{"formula": "MnNi9Si2", "sg": "P4/mmm", "xc": "DFT (PBE)", "net magnetic moment per formula unit [μB]": 4.93}
{"formula": "Al2TaO5F", "sg": "C2/m", "xc": "r²SCAN+D4", "net magnetic moment per formula unit [μB]": 0.00}
{"formula": "CoPt5Bi", "sg": "P4/mmm", "xc": "DFT (r2SCAN)", "net magnetic moment per formula unit [μB]": 0.00}
{"formula": "MgH(BH4)", "sg": "P3m1", "xc": "r²SCANh", "net magnetic moment per formula unit [μB]": 0.00}
{"formula": "NaMo2N3", "sg": "P63/mmc", "xc": "r²SCAN+rVV10", "net magnetic moment per formula unit [μB]": 0.00}
{"formula": "Ag4F3", "sg": "P-3m1", "xc": "r²SCAN+rVV10", "net magnetic moment per formula unit [μB]": 0.00}
{"formula": "Sr2CuTaO6", "sg": "Fm-3m", "xc": "DFT (PBE)", "net magnetic moment per formula unit [μB]": 0.00}
{"formula": "Fe2Pt2PdNi", "sg": "Cm", "xc": "DFT (LDA)", "remark": "another spin order may be lower", "net magnetic moment per formula unit [μB]": 7.15}